DFT results

r²SCAN run on Heusler ScCu2In [Fm-3m] finished: permittivity at 633 nm (ε1) = -3.9, permittivity at 633 nm (ε2) = 16
r²SCAN run on Pd4Pt4Au [I4/mmm] finished: field gradient Vzz (Pd) = -2.09 ×10²¹ V/m², field gradient's asymmetry (Pd) = 0.78, quadrupole coupling size (Pd) = 33.4 MHz, highest NQR line (Pd) = 9.16 MHz
r2SCAN+rVV10 run on HgIn2SnS6 [I4_1/amd], Ag in an interstitial position finished: volume that one added Ag atom takes up = 9.8 Å³, change of the cell's net moment with one Ag atom added = 0.00 μB
r²SCAN run on Ca2Rh5GeSi2 [P4/mbm] finished: mean Bader charge (Ca) = 1.34 e, mean Bader charge (Rh) = -0.82 e, mean Bader charge (Ge) = 0.07 e, mean Bader charge (Si) = 0.69 e
r2SCAN and PBEsol+U run on Cu2MnSiS4 [I-42m] finished: highest polar longitudinal frequency = 522 cm-1
r²SCAN run on V2IrB2 [Pnnm] finished: calculated band gap = 0.0 eV
r²SCAN run on Pd2AsSe [P2_1/c] finished: resistivity times mean free path along worst axis = 33.9 ×10⁻¹⁶ Ω m²
r2SCAN+SOC run on SrPtGe [P213], electrons (remark: The undoped crystal's own electrons and holes change the coefficient by 10 μV/K or more up to 10²¹ per cm³ at 300 K, up to 10²¹ at 600 K and up to 10²¹ at 900 K, and the second set's often at heavier doping and lower temperature too. Those values, of which some even have their sign reversed, hang on the overlap, and on giving electrons and holes the same relaxation time. HSE06 gives these bands no gap) finished: Seebeck coefficient at 300 K (doping 1e+18 per cm³) = 7 μV/K, Seebeck coefficient at 300 K (doping 1e+19 per cm³) = 7 μV/K, Seebeck coefficient at 300 K (doping 1e+20 per cm³) = 7 μV/K, Seebeck coefficient at 300 K (doping 1e+21 per cm³) = 6 μV/K
r²SCAN run on La6InAl [P4/mmm] finished: volume = 32 Å³ per atom
PET-MAD-S 1.6 (machine-learned potential) run on Ge4SPoTe2 [Fmm2], biaxial ε∥ = +1.6%, (001) plane finished: volume = 28 Å³ per atom
r²SCAN run on Ca2VO4F [P2_1/c] finished: volume = 14 Å³ per atom
r2SCAN+SOC run on RbCuAu2S2 [C2/m] finished: valence spin splitting = 0.00 meV, valence spin splitting coefficient α = 0.00 eV Å, conduction spin splitting = 0.00 meV, conduction spin splitting coefficient α = 0.00 eV Å